Simulation summary

- CaPaF6 [Fm-3m]: HSE06 magnitude of the largest Pa magnetic moment within atomic spheres 0.79 Bohr magnetons
- monoclinic Li$_2$MnFeB$_2$O$_6$ [Cc]: HSE06 magnitude of the largest Mn magnetic moment within atomic spheres 4.13 Bohr magnetons, magnitude of the largest Fe magnetic moment within atomic spheres 3.37 Bohr magnetons